| formula | symmetry | method | remark | result |
|---|---|---|---|---|
| SrTl2Sb2 | R-3m | PET-OMat-S (machine-learned potential) | - | unit-cell volume (hexagonal axes) 554.7 Å³; number of formula units Z 3 |
| Y4CoPtPd | P2/m | HSEsol+SOC | - | unit-cell volume 308.1 Å³; number of atoms in the cell 14; volume per atom 22.01 Å³ |
| calcium sulfite (CaSO$_{3}$) | Ama2 | DFT-r2SCAN | - | unit-cell volume 279.2 Å³; number of formula units Z 4 |
| NbTiSiGe | Pmmm | DFT-PBE | - | unit-cell volume (4 atoms) 63.96 Å³ |
| Hf$_{2}$ZrPt | P4/mmm | DFT-PBEsol | - | unit-cell volume (Z = 1) 78.42 Å³; volume per atom 19.60 Å³ |
| ZrSiC$_{2}$ | P6$_{3}$mc | AM05 | - | unit-cell volume (Z = 2) 105.4 Å³ |
| HfVF$_{6}$ | Fm-3m | r2SCAN+U | - | unit-cell volume 539.8 Å³; number of formula units Z 4 |
| lithium tungstate (Li$_{2}$WO$_{4}$) | I-4 | DFT-r2SCAN | - | unit-cell volume 187.2 Å³; number of formula units Z 2 |
| UTc$_{2}$C$_{2}$ | P-3m1 | DFT-r2SCAN | - | unit-cell volume 62.80 Å³; number of formula units Z 1; volume per atom 12.56 Å³ |
| V$_{2}$MoSi$_{6}$ | C222 | DFT-r2SCAN | - | unit-cell volume 230.2 Å³; number of atoms in the cell 18; volume per atom 12.79 Å³ |
| Ni$_{2}$PtMn | P4/mmm | DFT-PBEsol | - | unit-cell volume 48.40 Å³; number of formula units Z 1 |
| BaPd$_{2}$Bi | Pnma | DFT-r2SCAN | - | unit-cell volume 413.8 Å³; number of formula units Z 4 |
| lanthanum monosilicide (LaSi) | P2$_{1}$/m | DFT-PBEsol | - | unit-cell volume 98.93 Å³; number of atoms in the cell 4; volume per atom 24.73 Å³ |
| Sc$_{4}$Ag$_{3}$In$_{2}$ | C2/m | DFT-r2SCAN | - | unit-cell volume (Z = 2) 369.4 Å³ |
| Mn$_{5}$AsTe$_{8}$ | P3m1 | r2SCAN+rVV10 | - | unit-cell volume (28 atoms) 725.5 Å³ |
| zinc-blende beryllium sulfide | F-43m | PET-OMat-S+D3(BJ) (machine-learned potential) | - | unit-cell volume 111.8 Å³; number of formula units Z 4; volume per atom 13.97 Å³ |
| FeSeS | P2$_{1}$/c | DFT-PBEsol | - | unit-cell volume 172.9 Å³; number of atoms in the cell 12 |
| Nb8Ru3IrCo12 | R-3m | DFT-r2SCAN | - | unit-cell volume (hexagonal axes) 950.2 Å³; number of formula units Z 3 |
| iron germanide (FeGe) | Pm-3m | MACE-MPA-0 (machine-learned potential) | - | unit-cell volume (2 atoms) 23.42 Å³; volume per atom 11.71 Å³ |
| V$_{2}$Ir$_{3}$Zn | P4/mmm | DFT-r2SCAN | - | unit-cell volume (Z = 1) 82.10 Å³ |
| NaPb$_{2}$ReO$_{6}$ | Fm-3m | SevenNet-l3i5 (machine-learned potential) | - | unit-cell volume 562.5 Å³; number of formula units Z 4; volume per atom 14.06 Å³ |
| PbMn2O6 | P-31m | r2SCAN+U | - | unit-cell volume (9 atoms) 96.48 Å³; volume per atom 10.72 Å³ |
| ScAuF$_{6}$ | R-3 | SevenNet-l3i5 (machine-learned potential) | - | unit-cell volume (hexagonal axes, Z = 3) 354.8 Å³ |
| KFeHf$_{2}$O$_{6}$ | Amm2 | DFT-r2SCAN | not the ground state | unit-cell volume 275.8 Å³; number of formula units Z 2 |
| ScZr$_{4}$AlN$_{2}$ | P-6m2 | SevenNet-l3i5 (machine-learned potential) | - | unit-cell volume 137.3 Å³; number of formula units Z 1 |
| Ga$_{4}$InSb$_{5}$ | Imm2 | DFT (LDA) | - | unit-cell volume 578.4 Å³; number of formula units Z 2; volume per atom 28.92 Å³ |
| Sn2GeSi5 | Pm | PET-OMat-S (machine-learned potential) | - | unit-cell volume (8 atoms) 193.9 Å³; volume per atom 24.24 Å³ |
| Mo$_{4}$SSe$_{7}$ | P3m1 | PBE+D3(BJ) | - | unit-cell volume 232.9 Å³; number of atoms in the cell 12; volume per atom 19.41 Å³ |
| W$_{2}$MoSi$_{6}$ | C222 | DFT-PBE | - | unit-cell volume 244.4 Å³; number of atoms in the cell 18 |
| BaZnSbF$_{7}$ | P2$_{1}$/c | DFT-r2SCAN | - | unit-cell volume (40 atoms) 586.8 Å³; volume per atom 14.67 Å³ |
| KSr$_{2}$PuO$_{5}$ | Immm | DFT-r2SCAN | - | unit-cell volume (18 atoms) 316.6 Å³ |
| sodium tetrachlorocobaltate (Na$_{2}$CoCl$_{4}$) | Pnma | r2SCAN+U+rVV10 | - | unit-cell volume (Z = 4) 681.8 Å³ |